| Formula | Space group | Method | Result |
|---|---|---|---|
| BaYAgSe₃ | Cmcm | r2SCAN | unit cell volume (24 atoms) 653.5 Å³; volume per atom 27.23 Å³ |
| chalcostibite CuSbS2 | Pnma | HSE06 | unit cell volume (Z = 4) 336.6 Å³ |
| SrSn₂P₂ | P-3m1 | r²SCAN+rVV10 | unit cell volume 136.2 Å³; number of formula units Z 1; volume per atom 27.24 Å³ |
| K₂Lu₃Zn₆Ge₄ | P-3m1 | PBEsol | unit cell volume 324.1 Å³; number of atoms in the cell 15 |
| Ga₂Se₅ | C2/m | rVV10 | unit cell volume (14 atoms) 360.8 Å³ |
| Al₆N₅P | Cm | PBE | unit cell volume (24 atoms) 289.5 Å³; volume per atom 12.06 Å³ |
| NaNiZr₂F₁₁ | C2/m | r²SCAN+U | unit cell volume 422.4 Å³; number of atoms in the cell 30; volume per atom 14.08 Å³ |
| IrSn₂ | Fm-3m | r2SCAN | unit cell volume (12 atoms) 258.1 Å³ |